First-principles data

Compound & Symmetry & Method & Minimum of the donor d character at the valence band edge and the acceptor d character at the conduction band edge [%] \\
\hline
iron(II) niobate (FeNb2O6) & P1, #1 & r2SCAN+U & 79 \\
manganese orthotitanate (Mn2TiO4) & Imma, #74 & r2SCAN+U & 52 \\